NiRu2Pt (Pmma) / DFT (r2SCAN) / total magnetic moment 0.00 μB per formula unit
Ga2TaSe5 (C2) / r2SCAN+rVV10 / total magnetic moment 0.00 μB per formula unit
YbPdCu4 (F-43m) / DFT (r2SCAN) / total magnetic moment 0.00 μB per formula unit
orthorhombic MnO7SbTb2 (Imma, #74) / r2SCAN+U (remark: 4f moments left out; the magnetic order is undecided) / total magnetic moment 0.00 μB per formula unit
cubic AlNbNi6 (Pm-3m, #221) / DFT (r2SCAN) / total magnetic moment 0.00 μB per formula unit
tetragonal Al2FeInRh4 (P4/mmm, #123) / r2SCAN+SOC (remark: not the ground state) / total magnetic moment 4.46 μB per formula unit
CrB-type manganese monoboride / DFT (PBEsol) / total magnetic moment 1.63 μB per formula unit
Ru2PdPt3 (P4/mmm) / DFT (r2SCAN) / total magnetic moment 1.69 μB per formula unit
rhombohedral BiF6Tl (R-3, #148) / r2SCAN+rVV10 / total magnetic moment 0.00 μB per formula unit
monoclinic IrLa4Sn (P21/m, #11) / DFT (r2SCAN) / total magnetic moment 0.00 μB per formula unit
monoclinic Ba2H6Pd (C2/m, #12) / r2SCAN+rVV10 / total magnetic moment 0.00 μB per formula unit
tetragonal AgAlHg2S4 (I-42m, #121) / r2SCAN+rVV10 / total magnetic moment 0.00 μB per formula unit
NaLi12Ni4CuN6 (P-3m1) / DFT (r2SCAN) / total magnetic moment 0.00 μB per formula unit
orthorhombic AgAlCd2S4 (Pmn21, #31) / r2SCAN+rVV10 / total magnetic moment 0.00 μB per formula unit
monoclinic KLiO5Si2 (P21, #4) / DFT (r2SCAN) / total magnetic moment 0.00 μB per formula unit
trigonal CSn5 (P-3m1, #164) / DFT (r2SCAN) / total magnetic moment 0.00 μB per formula unit
Fe4CoNiSn6 (Immm) / BLYP (remark: another spin order may be lower) / total magnetic moment 4.42 μB per formula unit
tetragonal As2Ba2HgRu2 (I4/mmm, #139) / r2SCAN+rVV10 / total magnetic moment 0.00 μB per formula unit
Sr2OI2 (Ibam) / r2SCAN+rVV10 / total magnetic moment 0.00 μB per formula unit
tetragonal Mo2N2W (I4/mmm, #139) / DFT (PBE) / total magnetic moment 0.00 μB per formula unit
tetragonal GeHfO8Sn2 (I-42m, #121) / DFT (r2SCAN) / total magnetic moment 0.00 μB per formula unit
cubic AlMnTe (F-43m, #216) / TM (remark: not the ground state) / total magnetic moment 3.70 μB per formula unit
Mn2Ga7Pb3 (C2/c) / DFT (PBE) (remark: another spin order may be lower) / total magnetic moment 5.08 μB per formula unit
cubic CeCs2F6 (Fm-3m, #225) / DFT (PBE) / total magnetic moment 0.00 μB per formula unit